HSE06 run on Zr₃TaPt₄Pd₈ in I4/mmm finished: near-Fermi-level density of states (DOS, window half-width ≈ 0.4 eV) = 0.599 states/eV per atom
PBEsol run on AgCu₂GaS₄ in I4̄2m finished: near-Fermi-level density of states (DOS, window half-width ≈ 0.4 eV) = 0.581 states/eV per atom